With GGA-PBEsol, we obtain for MoW3O12 (space group No. 38) a unit-cell volume of 445.7 Å³ and a number of formula units Z of 2.

Calculations on ZnMg2Te3 (space group No. 36) with HSE yield a unit-cell volume (24 atoms) of 771.8 Å³.

Calculations on Cu5W (space group No. 182) with PET-MAD-S 1.6 (machine-learned potential) yield a unit-cell volume (12 atoms) of 148.1 Å³.

Calculations on Ti3HfO8 (space group No. 121) with PET-OMAD-S (machine-learned potential) yield a unit-cell volume of 240.3 Å³ and a number of formula units Z of 2.

Calculations on AsAlO3 (space group No. 160) with GGA-PBE yield a unit-cell volume (hexagonal axes, 15 atoms) of 175.2 Å³.

With GGA-PBEsol, we obtain for Hg4CdSeTe4 (space group I-4) a unit-cell volume (20 atoms) of 652.1 Å³ and a volume per atom of 32.60 Å³.

With r²SCAN, we obtain for Pt4Co5 (space group No. 139) a unit-cell volume of 234.4 Å³ and a number of formula units Z of 2.

With PBE+D3(BJ), we obtain for β-NaS a unit-cell volume (8 atoms) of 169.1 Å³ and a volume per atom of 21.14 Å³.

Calculations on TcMoLaBaO6 (space group No. 7) with r²SCAN+U yield a unit-cell volume of 266.6 Å³ and a number of atoms in the cell of 20.

Calculations on BiGa2SbO8 (space group No. 65) with r²SCAN yield a unit-cell volume of 269.6 Å³, a number of atoms in the cell of 24 and a volume per atom of 11.23 Å³.

With rVV10, we obtain for LaB6 (space group No. 221) a unit-cell volume (Z = 1) of 72.10 Å³.

Calculations on Bi2Sb2S3 (space group No. 166) with r²SCAN+rVV10 yield a unit-cell volume (hexagonal axes) of 582.3 Å³ and a number of atoms in the cell of 21.

Calculations on PtAg3 (space group No. 221) with GGA-PBE yield a unit-cell volume (Z = 1) of 69.06 Å³.

Calculations on zircon-type TaBO4 with r²SCANh yield a unit-cell volume of 210.7 Å³ and a number of formula units Z of 4.

With r²SCAN, we obtain for Cu4Si (space group No. 87) a unit-cell volume of 115.7 Å³, a number of formula units Z of 2 and a volume per atom of 11.57 Å³.

Calculations on In8Rh7Ru2Ni7Mg8 (space group No. 115) with r²SCAN yield a unit-cell volume of 482.9 Å³ and a number of atoms in the cell of 32.

Calculations on TaHf2C3 (space group No. 164) with MS0 yield a unit-cell volume (Z = 1) of 70.95 Å³ and a volume per atom of 11.83 Å³.

With r²SCAN, we obtain for RuPSe (space group P21/c) a unit-cell volume (Z = 4) of 197.0 Å³.

Calculations on BeMgH4 (space group No. 141) with r²SCAN yield a unit-cell volume of 196.8 Å³ and a number of formula units Z of 4.

With r²SCAN, we obtain for Cu16Si11O24 (space group P-4) a unit-cell volume (51 atoms) of 705.3 Å³.

With PET-OMAD-S (machine-learned potential), we obtain for CdS (space group No. 194) a unit-cell volume of 80.13 Å³, a number of atoms in the cell of 4 and a volume per atom of 20.03 Å³.

Calculations on 2H-Ge with GGA-PBEsol yield a unit-cell volume (4 atoms) of 91.27 Å³ and a volume per atom of 22.82 Å³.

Calculations on VZrTi2Ge2 (space group No. 115) with LDA yield a unit-cell volume of 95.01 Å³ and a number of formula units Z of 1.

Calculations on zinc-blende BeS with PET-OMAD-S (machine-learned potential) yield a unit-cell volume (Z = 4) of 113.4 Å³.

With r²SCAN, we obtain for Na3Sc(BO3)2 (space group P21/c) a unit-cell volume (24 atoms) of 264.0 Å³.

Calculations on Sr2ZnPBi (space group No. 11) with r²SCAN yield a unit-cell volume (10 atoms) of 311.2 Å³.

With GGA-PBE, we obtain for Ruddlesden–Popper Cd2Cs3Cl7 a unit-cell volume (24 atoms) of 794.9 Å³.

Calculations on V8BaO20 (space group No. 3) with r²SCAN+U yield a unit-cell volume of 454.4 Å³ and a number of formula units Z of 1.

Calculations on MoZr3C4 (space group No. 139) with GGA-PBEsol yield a unit-cell volume (16 atoms) of 191.2 Å³ and a volume per atom of 11.95 Å³.

Calculations on CoCrVNb (space group No. 139) with GGA-PBEsol yield a unit-cell volume (16 atoms) of 207.2 Å³ and a volume per atom of 12.95 Å³.

With r²SCAN, we obtain for Nb6SrO16 (space group No. 8) a unit-cell volume (Z = 2) of 599.4 Å³.

Calculations on MnCl3 (space group No. 148) with rev-vdW-DF2 yield a unit-cell volume (hexagonal axes) of 538.0 Å³ and a number of atoms in the cell of 24.